Simulation summary

crystal, space group, system, functional, maximum first-shell C–neighbour separation r_max [angstrom], out-of-plane strain ε⊥ for the (001) orientation [%]
Zr5HfC3N3, No. 8, (001) plane strained biaxially by -2.4%, r²SCAN, 2.366, 1.702